Computed values

Calculations on monoclinic Cl₂·H₂O (No. 4) with PBE+D3 yield a magnetic moment of 0.00 μB/formula unit.
Calculations on tetragonal potassium chromium selenide (KCrSe) (No. 129) with r2SCAN yield a total spin moment per formula unit of 0.00 μB.
With r2SCAN+rVV10, we obtain for perovskite-type BRh₃Y (remark: the magnetic order is undecided) a total magnetic moment of 0.5 μB per formula unit.
With rev-vdW-DF2, we obtain for monoclinic tin rhenium selenide (SnReSe₄) (No. 10) (remark: another spin order may be lower) a total magnetic moment of 0.80 μB/formula unit.
Calculations on orthorhombic V₂Al₃Zn₃ intermetallic (No. 21) with PBEsol yield a total spin moment of 0.32 μB/formula unit.
Calculations on CaMgHf2O6 (P42/nmc) with r2SCAN yield a net moment m per formula unit of 0.00 μ_B.
With PBEsol, we obtain for orthorhombic holmium platinum silicide (HoPtSi) (No. 62) (remark: other calculations of this phase find no net moment) a total spin moment of 3.69 μB/formula unit.
With r2SCAN+rVV10, we obtain for cubic La₂PtAu intermetallic (No. 225) a net moment of 0.00 μB/formula unit.